{"formula": "tetragonal Ca₂CoO₃Br", "sg": "P4/nmm", "xc": "r²SCAN+D3(BJ)", "unit cell volume (14 atoms) [Å³]": 202.7}
{"formula": "orthorhombic Mn₄ZnAl", "sg": "Cmmm", "xc": "r²SCAN+rVV10", "conventional cell volume (12 atoms) [Å³]": 135.1}
{"formula": "rhombohedral V₃C₂", "sg": "R3̄m", "xc": "DFT (r2SCAN)", "unit-cell volume (hexagonal axes) [Å³]": 150.8, "number of atoms in the cell": 15}
{"formula": "Y2Ti2Si2C", "sg": "I4/mmm", "xc": "DFT (r2SCAN)", "conventional cell volume [Å³]": 257.0, "number of formula units Z": 2}
{"formula": "Co4HfZrSi4", "sg": "C2/m", "xc": "DFT-PBE", "unit cell volume [Å³]": 270.4, "number of formula units Z": 2}
{"formula": "orthorhombic indium(III) oxide", "sg": "Fdd2", "xc": "DFT (r2SCAN)", "conventional cell volume [Å³]": 491.6, "number of formula units Z": 8}
{"formula": "NaOsO3", "sg": "Pnma", "xc": "PBE+D3", "volume of the unit cell (Z = 4) [Å³]": 217.6}
{"formula": "Hf3ZrS3Se5", "sg": "P3m1", "xc": "vdW-DF-C09", "cell volume [Å³]": 281.7, "number of formula units Z": 1}
{"formula": "hexagonal CsAg(NO₃)F", "sg": "P6̄m2", "xc": "DFT (r2SCAN)", "cell volume V (7 atoms) [Å³]": 123.9}
{"formula": "MgCd2ZnS4", "sg": "P3m1", "xc": "PET-OMAD-S (machine-learned potential)", "cell volume V [Å³]": 182.1, "number of formula units Z": 1, "volume per atom [Å³]": 22.76}
{"formula": "monoclinic RhSb₃Se₄S₄", "sg": "C2/m", "xc": "rev-vdW-DF2", "unit cell volume (Z = 2) [Å³]": 565.9}
{"formula": "HfMoZrCN2", "sg": "Cmcm", "xc": "DFT (r2SCAN)", "unit cell volume [Å³]": 277.0, "number of atoms in the cell": 24}
{"formula": "monoclinic Co₂PdAu₆", "sg": "C2/m", "xc": "HISS", "volume of the unit cell (Z = 2) [Å³]": 294.2}
{"formula": "Co5Ge", "sg": "Amm2", "xc": "DFT-PBEsol", "remark": "doubtful: it relaxed to a cell whose proportions differ from the given one's by over 8%", "volume of the conventional unit cell (Z = 2) [Å³]": 128.7, "volume per atom [Å³]": 10.73}
{"formula": "B1 yttrium nitride", "xc": "DFT (r2SCAN)", "cell volume V [Å³]": 117.4, "number of formula units Z": 4, "volume per atom [Å³]": 14.67}
{"formula": "tetragonal MgZrAg", "sg": "P4/nmm", "xc": "DFT (r2SCAN)", "unit-cell volume (6 atoms) [Å³]": 122.3}